Task: estimate the AM05 result for hexagonal MnPtGa (P63/mmc).
Answer: unit cell volume (Z = 2) 85.56 Å³

Q: What does r²SCAN+D4 give for almandine (Fe3Al2Si3O12)?
A: The unit cell volume is 1515 Å³, the number of atoms in the cell is 160 and the volume per atom is 9.470 Å³.

Q: What does r²SCAN give for rhombohedral NbV2C2 (R-3m)?
A: The unit cell volume (hexagonal axes, Z = 3) is 167.0 Å³.

Q: What does r²SCAN+rVV10 give for C6H5N3O4 (P-1)?
A: The volume of the unit cell (72 atoms) is 695.5 Å³.

Q: What does r²SCAN+rVV10 give for tetragonal ScZrF7 (I4/mmm)?
A: The unit cell volume is 482.8 Å³ and the number of formula units Z is 4.

Q: What does r²SCAN give for tetragonal TmNi10Si2 (P4/nmm)?
A: The unit cell volume is 300.3 Å³ and the number of atoms in the cell is 26.

Q: What does GGA-PBEsol give for Ga4SbAs3 (P-43m)?
A: The unit cell volume is 193.0 Å³ and the number of formula units Z is 1.

Q: What does r²SCAN+rVV10 give for triclinic C26H28CdN4O8 (P-1)?
A: The volume of the conventional unit cell (67 atoms) is 623.8 Å³ and the volume per atom is 9.310 Å³.

Q: What does HSE give for monoclinic HfTi2O5 (P21/c)?
A: The conventional cell volume (64 atoms) is 689.3 Å³.

Task: estimate the r²SCAN+rVV10 result for orthorhombic TlZn4AsSe4 (Imm2).
Answer: volume of the unit cell 478.8 Å³, number of atoms in the cell 20 and volume per atom 23.94 Å³

Q: What does r²SCANh give for Ag2CdGeS2Se2 (Fmm2)?
A: The cell volume V (Z = 4) is 786.7 Å³.

Q: What does r²SCAN give for NaLiSi2 (C2/c)?
A: The unit cell volume is 707.5 Å³ and the number of formula units Z is 8.

Task: estimate the PET-OMat-S (machine-learned potential) result for HfVSi2 (Pmn21).
Answer: volume of the conventional unit cell (Z = 2) 121.1 Å³ and volume per atom 15.14 Å³

Task: estimate the r²SCAN result for NbB4 (C2/m).
Answer: unit cell volume 91.17 Å³ and number of formula units Z 2

Task: estimate the r²SCAN result for tetragonal LaYIrO5 (P4/m).
Answer: volume of the unit cell (Z = 4) 448.6 Å³

Task: estimate the r²SCAN result for tetragonal SrMg2Ge (P4/nmm).
Answer: conventional cell volume (48 atoms) 1216 Å³ and volume per atom 25.34 Å³